Calculated properties

Compound; Symmetry; Method; Result
CdZn3Se4; I-42m; PET-OMat-S (machine-learned potential); volume of the unit cell (16 atoms) 401.2 Å³
Ca7V3N9; P21/m; DFT-r2SCAN; "unit cell volume 536.9 Å³; number of atoms in the cell 38; volume per atom 14.13 Å³"
Sc4Zr4C7; I4/mmm; DFT-r2SCAN; "volume of the unit cell 414.9 Å³; number of atoms in the cell 30"
Mn3Ga2Al2; I4/mmm; DFT-r2SCAN; cell volume V (Z = 2) 200.1 Å³
Zr13Te18; P-31m; r2SCAN+D3; "volume of the conventional unit cell 843.8 Å³; number of formula units Z 1; volume per atom 27.22 Å³"
SnGeS2Se2; Pm; rev-vdW-DF2; "cell volume V 137.9 Å³; number of formula units Z 1"
BiMoN3; Pmc21; r2SCAN-L; "unit cell volume 143.7 Å³; number of atoms in the cell 10"
Sn2CSi5; P-42m; TPSS; unit cell volume (Z = 1) 163.3 Å³
Li2GdSiN3; C2/m; DFT-r2SCAN; volume of the unit cell (28 atoms) 322.3 Å³
CeCu2Pb2; I4/mmm; DFT (LDA); "volume of the unit cell 214.0 Å³; number of atoms in the cell 10"
Ta3Co7FeAl; P3m1; HSEsol; "conventional cell volume (12 atoms) 154.4 Å³; volume per atom 12.87 Å³"
Hf2ScCu3Al6; C2/m; optPBE-vdW; "unit cell volume 393.8 Å³; number of atoms in the cell 24"
D019 Mn3Ga; P6_3/mmc; DFT-r2SCAN; "volume of the unit cell 115.1 Å³; number of atoms in the cell 8"
SrCd2O3; Immm; DFT-r2SCAN; "unit cell volume (Z = 2) 179.2 Å³; volume per atom 14.93 Å³"
Cs3Sc8Zr4O8N8; P321; DFT-r2SCAN; "volume of the unit cell 440.5 Å³; number of formula units Z 1"
BaAl2; Fd-3m; DFT-r2SCAN; volume of the unit cell (24 atoms) 615.1 Å³